Simulation summary

| crystal | symmetry | theory | result |
|---|---|---|---|
| monoclinic CuAgBr4 | No. 15 | r2SCAN+rVV10 shifted to the HSE06 gap | photon energy at which the direct absorption coefficient reaches 10 μm⁻¹ 1.10 eV; photovoltaic efficiency limit of a 0.5 μm film from direct optical transitions 28.4 % |
| cubic NbTiRaNaO6 | No. 216 | r2SCAN shifted to the HSE06 gap | photon energy at which the direct absorption coefficient reaches 10 μm⁻¹ 3.66 eV; α_dir(589 nm) 0.00 per μm; photovoltaic efficiency limit of a 0.5 μm film from direct optical transitions 2.6 % |
| C16H13Cl2P | P-1 | r2SCAN+rVV10 shifted to the HSE06 gap | photon energy at which the direct absorption coefficient reaches 10 μm⁻¹ 3.33 eV; α_dir(589 nm) 0.00 per μm; photovoltaic efficiency limit of a 0.5 μm film from direct optical transitions 4.7 % |
| Na6CoBr8 | R-3m | r2SCAN+U+rVV10 shifted to the HSE06 gap | photon energy at which the direct absorption coefficient reaches 10 μm⁻¹ 4.90 eV; α_dir(589 nm) 0.00 per μm; photovoltaic efficiency limit of a 0.5 μm film from direct optical transitions 0.0 % |